When Li replacing Zn (LiZn) in ZnTi(BO3)2 (P21/c) is calculated with r²SCAN with HSE06 band edges (remark: further charges may be stable), the emission FWHM at 300 K for electron capture in charge state 0 is 0.80 eV.
When YNi4Au3O12 (Im-3) is calculated with r²SCAN+U, the computed VBM–CBM gap is 0.00 eV.
We ran DFT (PBEsol) on Ti2SiGe3 (Amm2) (on the lattice of Mo2SiGe3) and found that its density of states N(E) averaged over approximately E_F ± 0.2 eV is 0.809 states/eV per atom, its free-carrier plasma energy averaged over all directions is 5.712 eV and its directionally averaged resistivity–mean free path product is 7.939 10⁻¹⁶ Ω m².
We ran r2SCAN meta-GGA on a dilute Si solute in LuNi4B (P6/mmm) (remark: it replaces Ni; with a chemical potential of -0.3 eV for the replaced atom) and found that its solution energy relative to the elemental solute is -1.48 eV.
When K2BiMoO4(PO4) (Ibca) is calculated with r2SCAN meta-GGA, the main component V_zz of the EFG tensor at K is -2.83 ×10²¹ V/m², the K quadrupolar asymmetry parameter η_Q is 0.42, the magnitude of e²qQ/h at the K site is 4.12 MHz, the highest nuclear quadrupole resonance frequency of potassium is 2.12 MHz, the main component V_zz of the EFG tensor at Bi is 4.87 ×10²¹ V/m² and the Bi quadrupolar asymmetry parameter η_Q is 0.38.
When a (100) slab of TiCrAl6 (P4/mmm) (outermost layer TiAl3, subsurface CrAl3 and, on the other side, outermost layer CrAl3, subsurface TiAl3) is calculated with r2SCAN meta-GGA, the average surface energy of the two slab faces is 1.82 J/m^2 and the azimuthally averaged mean surface stress (tensile > 0) is 1.9 N/m.
When rock salt PbS is calculated with r²SCAN+rVV10, the elastic tensor component C11 is 149 GPa, the elastic tensor component C12 is 16.7 GPa and the elastic tensor component C44 is 20.1 GPa. In the lab, PbS (Fm-3m) shows a C11 of 126.1 GPa (rock salt, 300 K), a C12 of 29.8 GPa (300 K) and a C44 of 25 GPa (galena, single crystal, 298 K).
We ran HSE06 hybrid DFT on SrGaSiH (P3m1) and found that its computed lowest direct bandgap is 1.756 eV.
We ran r²SCAN+rVV10 on Cs2SiSe4 (C2/m) and found that its mass density is 4.14 g/cm3, its energy relative to competing phases is -26 meV per atom and its E_coh per atom is 3.50 eV per atom.
When electrons in double perovskite Cs2NaYF6 is calculated with HSE06 with spin–orbit coupling, the largest ratio of power factor to scattering time at 900 K with a thermopower of at least 100 μV/K in magnitude is 14 ×10¹⁰ W/(m K² s).
We ran rVV10 on MoTeS4 (P2/m) (+3% biaxial strain in the (100) plane) (remark: doubtful: it relaxed to a cell whose proportions differ from the given one's by over 8%) and found that its magnetic moment is 0.08 μB per atom.
We ran HSE06 hybrid DFT on Cu3Mg3(AsO4)4 (P21/c) and found that its maximum absolute local magnetic moment on Cu (atomic-sphere integration) is 0.77 Bohr magnetons.